phase III Na2SO4
functional: r²SCAN
heat capacity at constant volume (50 K): 30.1 J/(mol K)
heat capacity at constant volume (100 K): 67.2 J/(mol K)
heat capacity at constant volume (200 K): 102.9 J/(mol K)
heat capacity at constant volume (298 K): 123.2 J/(mol K)
heat capacity at constant volume (600 K): 153.3 J/(mol K)
heat capacity at constant volume (1000 K): 165.9 J/(mol K)
experiment: heat capacity = 31.79 cal/(mol K) (III, 298 K)